Formula & Space group & expt. & Functional & Result \\
\hline
Na5LiTePo2 & Imm2 & - & optB86b-vdW & mean electron mass 0.17 electron masses \\
MgAl2O4 spinel & - & longitudinal speed of sound = 9.712 km/s (spinel), transverse speed of sound = 5.522 km/s (spinel, single crystal, 298 K, natural spinel disordered by heat treatment, isotropic average from single-crystal elastic constants, resonant ultrasound), Debye temperature = 884 K (spinel, from elastic constants) & r2SCAN meta-GGA & bulk over shear modulus 1.88; longitudinal sound speed 9.79 km/s; transverse sound speed 5.47 km/s; mean sound speed 6.08 km/s; Debye temperature 857 K; minimum lattice thermal conductivity 2.6 W/(m K) \\
La3RhIn3Si2 & P-62m & - & r2SCAN meta-GGA & resistivity times mean free path along worst axis 59.5 ×10⁻¹⁶ Ω m² \\
TlYHgF6 & P312 & - & r2SCAN meta-GGA & energy above hull 124 meV/atom; cohesive energy 4.17 eV/atom; density 5.67 g/cm³; formation energy with spin-orbit coupling -2.818 eV/atom \\